Computed values

r2SCAN+SOC gives electrons in AlVO4 [Cmcm] a Seebeck coefficient at 300 K (doping 1e+18 per cm³) of -813 μV/K, a Seebeck coefficient at 300 K (doping 1e+19 per cm³) of -615 μV/K, a Seebeck coefficient at 300 K (doping 1e+20 per cm³) of -418 μV/K and a Seebeck coefficient at 300 K (doping 1e+21 per cm³) of -230 μV/K.
r2SCAN+SOC gives hole-type charge carriers in hexagonal molybdenum ditelluride (MoTe₂) [P6̄m2] (remark: The undoped crystal's own electrons and holes change the coefficient by 10 μV/K or more up to 10¹⁹ per cm³ at 900 K, and the second set's often at heavier doping and lower temperature too. Those values hang on the gap, and on giving electrons and holes the same relaxation time. r2SCAN usually makes a gap too narrow. HSE06 gives these bands a gap of 1.25 eV) a Seebeck coefficient at 300 K (doping 1e+18 per cm³) of 512 μV/K, a Seebeck coefficient at 300 K (doping 1e+19 per cm³) of 316 μV/K, a Seebeck coefficient at 300 K (doping 1e+20 per cm³) of 143 μV/K and a Seebeck coefficient at 300 K (doping 1e+21 per cm³) of 48 μV/K.
r2SCAN+SOC predicts that holes in Mg2ZnCrN4 [I-42m] (remark: The undoped crystal's own electrons and holes change the coefficient by 10 μV/K or more up to 10¹⁹ per cm³ at 900 K, and the second set's often at heavier doping and lower temperature too. Those values hang on the gap, and on giving electrons and holes the same relaxation time. r2SCAN usually makes a gap too narrow. HSE06 gives these bands a gap of 1.91 eV) has a Seebeck coefficient at 300 K (doping 1e+18 per cm³) of 714 μV/K, a Seebeck coefficient at 300 K (doping 1e+19 per cm³) of 516 μV/K, a Seebeck coefficient at 300 K (doping 1e+20 per cm³) of 319 μV/K and a Seebeck coefficient at 300 K (doping 1e+21 per cm³) of 135 μV/K.
r2SCAN+SOC gives hole-type charge carriers in triclinic In₃ZnAsSe₄ [P1] a Seebeck coefficient at 300 K (doping 1e+18 per cm³) of 486 μV/K, a Seebeck coefficient at 300 K (doping 1e+19 per cm³) of 296 μV/K, a Seebeck coefficient at 300 K (doping 1e+20 per cm³) of 139 μV/K and a Seebeck coefficient at 300 K (doping 1e+21 per cm³) of 48 μV/K.
r2SCAN+SOC predicts that hole-type charge carriers in orthorhombic Ba(OH)₂·H₂O [Pmc2₁] has a Seebeck coefficient at 300 K (doping 1e+18 per cm³) of 740 μV/K, a Seebeck coefficient at 300 K (doping 1e+19 per cm³) of 542 μV/K, a Seebeck coefficient at 300 K (doping 1e+20 per cm³) of 347 μV/K and a Seebeck coefficient at 300 K (doping 1e+21 per cm³) of 178 μV/K.
HSE06+SOC predicts that hole-type charge carriers in orthorhombic MgSrGe [Pnma] has a Seebeck coefficient at 300 K (doping 1e+18 per cm³) of 424 μV/K, a Seebeck coefficient at 300 K (doping 1e+19 per cm³) of 236 μV/K, a Seebeck coefficient at 300 K (doping 1e+20 per cm³) of 92 μV/K and a Seebeck coefficient at 300 K (doping 1e+21 per cm³) of 35 μV/K.
HSE06+SOC gives hole-type charge carriers in monoclinic Zn₂Cd₂TeSe₃ [C2] a Seebeck coefficient at 300 K (doping 1e+18 per cm³) of 457 μV/K, a Seebeck coefficient at 300 K (doping 1e+19 per cm³) of 271 μV/K, a Seebeck coefficient at 300 K (doping 1e+20 per cm³) of 123 μV/K and a Seebeck coefficient at 300 K (doping 1e+21 per cm³) of 39 μV/K.
HSE06+SOC predicts that hole-type charge carriers in monoclinic WSiO₅ [C2/c] has a Seebeck coefficient at 300 K (doping 1e+18 per cm³) of 713 μV/K, a Seebeck coefficient at 300 K (doping 1e+19 per cm³) of 515 μV/K, a Seebeck coefficient at 300 K (doping 1e+20 per cm³) of 318 μV/K and a Seebeck coefficient at 300 K (doping 1e+21 per cm³) of 135 μV/K.